Simulation summary

Crystal & Symmetry & System & Functional & Theoretical band gap [eV] \\
\hline
Na$_2$S$_4$TiZn & I$\bar{4}$ & - & HSE06 & 2.9 \\
Ba12V4O19 & C2/m & - & HSE06 & 0.0 \\
FeIn$_{2}$SbO$_{7}$ & Imma & - & r²SCAN+U & 1.1 \\
ordered Na$_{2}$Se$_{0.25}$S$_{0.75}$ & Pm-3m & - & HSE06 & 3.4 \\
V$_{7}$Co & I4/mmm & - & r²SCAN & 0.0 \\
Ta$_{13}$W$_{3}$ & Amm2 & - & r²SCAN & 0.0 \\
Li$_{3}$PtSc$_{3}$O$_{8}$ & R-3m & - & r²SCAN & 2.6 \\
NiGeP3 & Cc & - & HSE06 & 0.0 \\
Tl2CdF4 & I4/mmm & - & r²SCAN & 4.0 \\
Sc$_{11}$Nb$_{3}$O$_{24}$ & P1 & - & HSE06 & 4.8 \\
MnIr$_{3}$Al$_{2}$ & P-3m1 & at 20 gigapascals & PBEsol+SOC & 0.0 \\
ThW$_{6}$S$_{8}$ & R-3 & - & HSE06 & 1.3 \\